At the PBEsol level, Ti<sub>2</sub>W<sub>4</sub>MnCo (#11) (superlattice with a 2 + 2 repeat) shows a mean distance from Mn to its 8 nearest neighbours of 2.606 Å and a mean distance from Co to its 8 nearest neighbours of 2.623 Å.